r2SCAN gives Rb2YOsO6 (space group Fm-3m) a unscreened plasma energy of free electrons of 1.81 eV, a lowest plasmon of 1.12 eV, a width of clear window above plasmon of 1.16 eV, a sunlight absorbed by an opaque piece of 70 %, a daylight through a 10 nm film of 77 % and a mean interband ε2 from 800 to 2500 nm of 2.1.

r2SCAN gives Ba3Zn2Al4 (space group C2/m) a unscreened plasma energy of free electrons of 2.32 eV, a least unscreened plasma energy over polarisations of 1.80 eV, a lowest plasmon of 10.14 eV, a sunlight absorbed by an opaque piece of 48 %, a daylight through a 10 nm film of 28 % and a width of hyperbolic range of 0.00 eV.

r2SCAN gives MgPd$_8$Y$_3$ (space group R3m) a unscreened plasma energy of free electrons of 3.24 eV, a lowest plasmon of 9.02 eV, a plasmonic quality −ε1/ε2 at 633 nm of 0.03, a sunlight absorbed by an opaque piece of 39 %, a daylight through a 10 nm film of 21 % and a width of hyperbolic range of 0.00 eV.

r2SCAN predicts that MoIr3 (space group Pmmn) has a unscreened plasma energy of free electrons of 4.77 eV, a least unscreened plasma energy over polarisations of 4.63 eV, a sunlight absorbed by an opaque piece of 35 %, a daylight through a 10 nm film of 9 %, a width of hyperbolic range of 0.00 eV and a mean interband ε2 from 800 to 2500 nm of 51.

r2SCAN gives Ag$_3$IrSc$_4$ (space group R$\bar{3}$m) a unscreened plasma energy of free electrons of 4.22 eV, a least unscreened plasma energy over polarisations of 3.90 eV, a lowest plasmon of 11.74 eV, a plasmonic quality −ε1/ε2 at 633 nm of 0.31, a sunlight absorbed by an opaque piece of 43 % and a daylight through a 10 nm film of 46 %.

r2SCAN gives Al$_3$La$_2$MgNi$_2$ (space group Cm) a unscreened plasma energy of free electrons of 3.34 eV, a least unscreened plasma energy over polarisations of 2.56 eV, a lowest plasmon of 13.10 eV, a plasmonic quality −ε1/ε2 at 633 nm of 0.04, a sunlight absorbed by an opaque piece of 41 % and a daylight through a 10 nm film of 23 %.

r2SCAN predicts that Ru$_2$V$_4$W$_3$ (space group P$\bar{3}$m1) has a unscreened plasma energy of free electrons of 4.48 eV, a least unscreened plasma energy over polarisations of 4.01 eV, a lowest plasmon of 11.16 eV, a sunlight absorbed by an opaque piece of 35 %, a daylight through a 10 nm film of 11 % and a width of hyperbolic range of 0.00 eV.

r2SCAN gives Ag$_3$GaZn$_2$ (space group Cmcm) a unscreened plasma energy of free electrons of 6.13 eV, a least unscreened plasma energy over polarisations of 5.99 eV, a lowest plasmon of 10.12 eV, a plasmonic quality −ε1/ε2 at 633 nm of 1.2, a sunlight absorbed by an opaque piece of 20 % and a daylight through a 10 nm film of 18 %.

r2SCAN gives As$_3$S$_2$Sc$_6$Se (space group C2/m) a unscreened plasma energy of free electrons of 4.46 eV, a least unscreened plasma energy over polarisations of 4.18 eV, a lowest plasmon of 1.44 eV, a width of clear window above plasmon of 0.00 eV, a sunlight absorbed by an opaque piece of 56 % and a daylight through a 10 nm film of 53 %.

r2SCAN predicts that ordered SrAu$_2$Sn$_{1.5}$Ge$_{0.5}$ (space group P$\bar{4}$m2) has a unscreened plasma energy of free electrons of 4.76 eV, a least unscreened plasma energy over polarisations of 3.67 eV, a lowest plasmon of 11.83 eV, a plasmonic quality −ε1/ε2 at 633 nm of 0.46, a sunlight absorbed by an opaque piece of 36 % and a daylight through a 10 nm film of 34 %.

r2SCAN gives C$_2$OSe$_3$Y$_6$ (space group C2/m) a unscreened plasma energy of free electrons of 3.45 eV, a least unscreened plasma energy over polarisations of 2.74 eV, a lowest plasmon of 16.57 eV, a sunlight absorbed by an opaque piece of 66 %, a daylight through a 10 nm film of 55 % and a width of hyperbolic range of 0.12 eV.

r2SCAN predicts that Nb$_5$Si$_3$ (space group I4/mcm) has a unscreened plasma energy of free electrons of 3.05 eV, a least unscreened plasma energy over polarisations of 2.90 eV, a lowest plasmon of 20.47 eV, a sunlight absorbed by an opaque piece of 41 %, a daylight through a 10 nm film of 20 % and a width of hyperbolic range of 0.00 eV.

r2SCAN+rVV10 predicts that Bi$_2$MnSr (space group I4/mmm) has a unscreened plasma energy of free electrons of 3.87 eV, a least unscreened plasma energy over polarisations of 0.26 eV, a lowest plasmon of 12.45 eV, a sunlight absorbed by an opaque piece of 52 %, a daylight through a 10 nm film of 42 % and a width of hyperbolic range of 1.08 eV.

r2SCAN predicts that Au8Zn2Al (space group C2/m) has a unscreened plasma energy of free electrons of 6.70 eV, a least unscreened plasma energy over polarisations of 6.11 eV, a plasmonic quality −ε1/ε2 at 633 nm of 1.1, a sunlight absorbed by an opaque piece of 24 %, a daylight through a 10 nm film of 30 % and a width of hyperbolic range of 0.00 eV.

r2SCAN gives Ca$_2$GaMgN (space group P4/mmm) a unscreened plasma energy of free electrons of 3.16 eV, a least unscreened plasma energy over polarisations of 1.89 eV, a lowest plasmon of 1.60 eV, a width of clear window above plasmon of 0.00 eV, a sunlight absorbed by an opaque piece of 53 % and a daylight through a 10 nm film of 60 %.

r2SCAN gives Ce2UOs3 (space group R-3m) a unscreened plasma energy of free electrons of 3.19 eV, a least unscreened plasma energy over polarisations of 2.56 eV, a lowest plasmon of 14.90 eV, a sunlight absorbed by an opaque piece of 40 %, a daylight through a 10 nm film of 14 % and a width of hyperbolic range of 0.00 eV.

r2SCAN predicts that ordered BaPd$_2$In$_{0.5}$Ga$_{1.5}$ (space group P$\bar{4}$m2) has a unscreened plasma energy of free electrons of 4.66 eV, a least unscreened plasma energy over polarisations of 3.40 eV, a lowest plasmon of 11.02 eV, a plasmonic quality −ε1/ε2 at 633 nm of 0.96, a sunlight absorbed by an opaque piece of 32 % and a daylight through a 10 nm film of 39 %.

r2SCAN predicts that SrMg4Ga4 (space group P42/nmc) has a unscreened plasma energy of free electrons of 2.71 eV, a least unscreened plasma energy over polarisations of 1.84 eV, a lowest plasmon of 12.02 eV, a plasmonic quality −ε1/ε2 at 633 nm of 0.18, a sunlight absorbed by an opaque piece of 35 % and a daylight through a 10 nm film of 14 %.

r2SCAN gives Cu$_2$Pd$_4$Pt$_3$ (space group C2/m) a unscreened plasma energy of free electrons of 4.78 eV, a least unscreened plasma energy over polarisations of 3.55 eV, a lowest plasmon of 23.54 eV, a plasmonic quality −ε1/ε2 at 633 nm of 0.71, a sunlight absorbed by an opaque piece of 27 % and a daylight through a 10 nm film of 21 %.

r2SCAN predicts that AuHfRh (space group I4mm) has a unscreened plasma energy of free electrons of 3.42 eV, a least unscreened plasma energy over polarisations of 2.74 eV, a lowest plasmon of 11.56 eV, a sunlight absorbed by an opaque piece of 53 %, a daylight through a 10 nm film of 32 % and a width of hyperbolic range of 0.00 eV.

r2SCAN predicts that AgAuBa$_4$O (space group Cmcm) has a unscreened plasma energy of free electrons of 2.26 eV, a least unscreened plasma energy over polarisations of 1.55 eV, a plasmonic quality −ε1/ε2 at 633 nm of 0.33, a sunlight absorbed by an opaque piece of 49 %, a daylight through a 10 nm film of 61 % and a width of hyperbolic range of 0.00 eV.

r2SCAN predicts that AsC$_4$Ti$_6$ (space group Cmcm) has a unscreened plasma energy of free electrons of 2.42 eV, a least unscreened plasma energy over polarisations of 1.63 eV, a lowest plasmon of 21.23 eV, a sunlight absorbed by an opaque piece of 49 %, a daylight through a 10 nm film of 25 % and a width of hyperbolic range of 0.00 eV.

r2SCAN gives NiU$_6$ (space group I4/mcm) a unscreened plasma energy of free electrons of 2.61 eV, a least unscreened plasma energy over polarisations of 2.18 eV, a lowest plasmon of 14.89 eV, a plasmonic quality −ε1/ε2 at 633 nm of 0.31, a sunlight absorbed by an opaque piece of 28 % and a daylight through a 10 nm film of 10 %.

r2SCAN predicts that Fe6AlSi (space group P4/mmm) has a unscreened plasma energy of free electrons of 3.92 eV, a lowest plasmon of 19.57 eV, a plasmonic quality −ε1/ε2 at 633 nm of 0.40, a sunlight absorbed by an opaque piece of 37 %, a daylight through a 10 nm film of 22 % and a width of hyperbolic range of 0.00 eV.

r2SCAN predicts that H$_3$NiYb (space group Pm$\bar{3}$m) has a unscreened plasma energy of free electrons of 3.90 eV, a lowest plasmon of 1.66 eV, a width of clear window above plasmon of 0.02 eV, a sunlight absorbed by an opaque piece of 47 %, a daylight through a 10 nm film of 52 % and a mean interband ε2 from 800 to 2500 nm of 21.

r2SCAN gives O$_6$Rh$_3$Zn (space group Cmmm) a unscreened plasma energy of free electrons of 2.39 eV, a least unscreened plasma energy over polarisations of 1.38 eV, a lowest plasmon of 4.47 eV, a width of clear window above plasmon of 0.00 eV, a sunlight absorbed by an opaque piece of 63 % and a daylight through a 10 nm film of 68 %.

r2SCAN gives FePd$_3$ (space group P6$_3$/mmc) a unscreened plasma energy of free electrons of 4.81 eV, a least unscreened plasma energy over polarisations of 4.36 eV, a lowest plasmon of 8.06 eV, a plasmonic quality −ε1/ε2 at 633 nm of 0.30, a sunlight absorbed by an opaque piece of 34 % and a daylight through a 10 nm film of 15 %.

r2SCAN gives Tm (space group Fm-3m) a unscreened plasma energy of free electrons of 4.40 eV, a lowest plasmon of 8.19 eV, a plasmonic quality −ε1/ε2 at 633 nm of 0.09, a sunlight absorbed by an opaque piece of 43 %, a daylight through a 10 nm film of 30 % and a mean interband ε2 from 800 to 2500 nm of 26.

r2SCAN gives MnRhAs (space group P-62m) a unscreened plasma energy of free electrons of 2.44 eV, a least unscreened plasma energy over polarisations of 2.32 eV, a lowest plasmon of 20.70 eV, a sunlight absorbed by an opaque piece of 48 %, a daylight through a 10 nm film of 25 % and a width of hyperbolic range of 0.00 eV.

r2SCAN predicts that NbRhV$_2$ (space group P4$_2$/mmc) has a unscreened plasma energy of free electrons of 3.65 eV, a least unscreened plasma energy over polarisations of 3.54 eV, a lowest plasmon of 10.54 eV, a plasmonic quality −ε1/ε2 at 633 nm of 0.25, a sunlight absorbed by an opaque piece of 32 % and a daylight through a 10 nm film of 11 %.

r2SCAN gives Ni$_2$Si$_3$ (space group P6$_3$/mmc) a unscreened plasma energy of free electrons of 6.41 eV, a least unscreened plasma energy over polarisations of 5.26 eV, a lowest plasmon of 20.00 eV, a sunlight absorbed by an opaque piece of 41 %, a daylight through a 10 nm film of 35 % and a width of hyperbolic range of 0.00 eV.

r2SCAN gives Al$_7$Ca$_2$Pd (space group P$\bar{4}$m2) a unscreened plasma energy of free electrons of 4.33 eV, a least unscreened plasma energy over polarisations of 2.32 eV, a lowest plasmon of 13.59 eV, a plasmonic quality −ε1/ε2 at 633 nm of 0.01, a sunlight absorbed by an opaque piece of 39 % and a daylight through a 10 nm film of 16 %.